DFT results

S5 Sm2 Th1 (No. 62) / r²SCAN / constant-volume specific heat capacity at 298 K: 0.267 kJ/(kg K)
In2 O4 Sr1 (No. 62) / r²SCAN / constant-volume specific heat capacity at 298 K: 0.378 kJ/(kg K)
Ba2 Ge1 S2 Se2 (No. 11) / r2SCAN+rVV10 / constant-volume specific heat capacity at 298 K: 0.288 kJ/(kg K)
Ba2 Bi1 Mg1 Sb1 (No. 36) / r2SCAN+rVV10 / constant-volume specific heat capacity at 298 K: 0.193 kJ/(kg K)